ZrOsAs (P-62m) by r2SCAN -> Fermi-level density of states g(EF) in the presence of SOC 0.60 per eV per atom